DFT results

Formula  Space group  System  Theory  Remark  Result
orthorhombic Sc2GeSb  Cmcm  -  DFT (r2SCAN)  -  volume-specific absorption cross-section σ_abs/V of a small sphere in H₂O (400–700 nm) 13 μm²/μm³; volume-specific absorption cross-section σ_abs/V of a small sphere in H₂O (700–1350 nm) 6.0 μm²/μm³
cubic ordered YTe0.25Se0.75  Pm-3m  -  r²SCAN+rVV10  -  Se 4p-band center vs. EF (occupied states) -5.17 eV
monoclinic ZnNbTi3  C2/m  -  DFT (r2SCAN)  -  electric field gradient Vzz at Nb 3.02 ×10²¹ V/m²; (Vxx − Vyy)/Vzz at the Nb site 0.85; magnitude of the Nb quadrupole coupling constant 23.3 MHz; frequency of the uppermost Nb NQR line 3.65 MHz; electric field gradient Vzz at Zn -1.85 ×10²¹ V/m²; (Vxx − Vyy)/Vzz at the Zn site 0.92
orthorhombic AlNa3Br6  Cmc2_1  -  r²SCAN+rVV10  -  formation enthalpy -1.5 eV/atom
L12 Pd3Y  -  neutral palladium vacancy (VPd), 32-atom host supercell  DFT (r2SCAN)  -  average outward relaxation of the first-neighbor shell around the defect -0.018 Å; maximum change in position of a host atom 0.061 Å
monoclinic TaZrC2  C2/m  -  DFT (PBEsol)  -  lattice parameter along the a axis 10.66 Å; unit cell dimension b 3.213 Å; cell parameter along the c axis 5.571 Å; crystallographic density Dx 10.48 g/cm^3; mean nearest-neighbour (NN) spacing 2.251 Å; ∠(a, c) of the conventional cell 100.2 deg
MgMoRh6  P4/mmm  -  DFT (r2SCAN)  -  spectral width of the indefinite-permittivity range 0.00 eV; average interband ε₂ between 800 and 2500 nm 65
tungstenite (tungsten disulfide)  P6_3/mmc  T = 300 K  r²SCAN+rVV10  -  phonon thermal conductivity in the a direction inside one 100 nm grain 47 W/mK; κL ∥ b (within one 100 nm grain) 47 W/mK; intragrain lattice thermal conductivity along c for a grain size of 100 nm 0.81 W/mK
Ba2Sc2O5  C2/c  -  DFT (r2SCAN)  -  elastic constant C11 127 GPa; elastic constant C12 63.2 GPa; elastic constant C13 73.1 GPa; elastic constant C22 67.4 GPa; elastic constant C23 50.4 GPa; elastic constant C33 89.1 GPa
amorphous As24Ge19Sb11Se46  -  -  r²SCAN with HSE06's shift  a learned potential made the glass  refractive index at a wavelength of 1550 nm 3.148
SrIn2O4  Pnma  N on O's site, site 4c at 0.29 0.25 0.83  r²SCAN with HSE06 band edges  -  300 K emission peak width (FWHM) for capture of a VBM hole by the -1 charge state 0.49 eV
Ga2P3O9F3  P63/m  -  DFT (r2SCAN)  -  conduction-band effective mass 0.56 m_e